CoPt4Ni2Cu intermetallic (No. 99) by PBEsol+SOC → total magnetic moment 4.16 μB per formula unit
CoPd5ZnS2 (cobalt palladium zinc sulfide) (No. 119) by r²SCAN → magnetic moment 0.00 μB/formula unit